DFT results

According to optB86b-vdW, V3WO8 (Cmmm) (remark: other calculations of this phase find no net moment) has a total magnetic moment of 4.96 μB per formula unit.